DFT results

* Hg₂PbS₃ (#156): HSE06 (remark: doubtful: two programs disagree under PBEsol) conventional cell volume 174.2 Å³, number of formula units Z 1
* SmSbOSe₂ (#62): HSE06+D3 conventional cell volume (20 atoms) 441.0 Å³
* PbNiY (#62): r²SCAN conventional cell volume (12 atoms) 253.1 Å³, volume per atom 21.09 Å³
* VSc₂N₃ (#71): GGA-PBEsol unit-cell volume (12 atoms) 121.2 Å³
* Cd₅SSe₃Te (#160): vdW-DF3-opt1 unit cell volume (hexagonal axes) 869.4 Å³, number of atoms in the cell 30
* gallium orthophosphate (#82): GGA-PBEsol volume of the unit cell (12 atoms) 180.8 Å³, volume per atom 15.07 Å³
* MoO3-II (P21/m): r²SCAN volume of the unit cell (Z = 2) 103.9 Å³, volume per atom 12.99 Å³
* thallium arsenic selenide (#160): GGA-PBEsol volume of the conventional unit cell (hexagonal axes) 584.1 Å³, number of formula units Z 3, volume per atom 27.81 Å³
* scheelite-type HfSiO4 (I41/a): OFR2 cell volume (Z = 4) 230.5 Å³
* NaAlSe2 (I4/mcm): r²SCAN volume of the conventional unit cell 369.8 Å³, number of atoms in the cell 16
* ordered In₀.₅Ga₀.₅S (#160): PET-OMAD-S+D3(BJ) (machine-learned potential) cell volume (hexagonal axes) 266.0 Å³, number of atoms in the cell 12
* GaAlAs2 (Cm): GGA-PBEsol volume of the conventional unit cell 368.0 Å³, number of formula units Z 4